First-principles data

MEAM (force field) gives Mn2FeCo (Immm) a volume of the conventional unit cell (Z = 2) of 94.31 Å³ and a volume per atom of 11.79 Å³.
EAM (force field) predicts that Ni2AgCu3Al2 (R3m) has a volume of the conventional unit cell (hexagonal axes) of 327.9 Å³ and a number of atoms in the cell of 24.
DFT-r2SCAN gives the Y-Cd-Ga compound Y4CdGa3 (Imm2, orthorhombic) a volume of the conventional unit cell (16 atoms) of 394.6 Å³.
rVV10 predicts that C24H14N2O2Se2 (P2_1/c, monoclinic) has a volume of the conventional unit cell of 895.9 Å³ and a number of formula units Z of 2.
DFT-r2SCAN gives TiCuLi4Si2O9 (P4mm, tetragonal) a volume of the conventional unit cell (17 atoms) of 179.5 Å³ and a volume per atom of 10.56 Å³.
DFT-r2SCAN gives the V-Ni-Pt compound VNiPt2 (I4/mmm, tetragonal) a volume of the conventional unit cell of 107.2 Å³, a number of formula units Z of 2 and a volume per atom of 13.40 Å³.
r²SCAN+U gives manganese tungstate (MnWO4) (I4_1/a, tetragonal) a volume of the conventional unit cell (24 atoms) of 277.4 Å³.
r²SCAN+rVV10 predicts that C10H10N2O8S2Zn (P-1, triclinic) has a volume of the conventional unit cell (66 atoms) of 658.7 Å³ and a volume per atom of 9.980 Å³.
r²SCAN+rVV10 predicts that Ba3H2Si2O6 (Pmn2_1, orthorhombic) has a volume of the conventional unit cell of 446.7 Å³ and a number of formula units Z of 2.
SevenNet-l3i5 (machine-learned potential) gives the Mn-Fe-Pt compound MnFe3Pt (Fmm2, orthorhombic) a volume of the conventional unit cell of 248.9 Å³ and a number of formula units Z of 4.
DFT (LDA) predicts that In2MgSe2S2 (C2, monoclinic) has a volume of the conventional unit cell (14 atoms) of 351.8 Å³ and a volume per atom of 25.13 Å³.
DFT-r2SCAN gives radium nitride (RaN2) (C2/c, monoclinic) a volume of the conventional unit cell of 242.1 Å³, a number of formula units Z of 4 and a volume per atom of 20.18 Å³.
RPBE gives gallium aluminum oxide (GaAlO3) (Pm-3m, cubic) a volume of the conventional unit cell of 50.69 Å³ and a number of formula units Z of 1.
r²SCAN+U+rVV10 predicts that NiBF5 (C2/c, monoclinic) has a volume of the conventional unit cell of 326.2 Å³, a number of formula units Z of 4 and a volume per atom of 11.65 Å³.
DFT-r2SCAN gives the Nb-In-Al compound NbIn5Al (Pmm2, orthorhombic) a volume of the conventional unit cell of 1814 Å³ and a number of formula units Z of 11.
PET-MAD-S 1.6 (machine-learned potential) gives As3AlN3Sb (Cm, monoclinic) a volume of the conventional unit cell of 279.1 Å³ and a number of atoms in the cell of 16.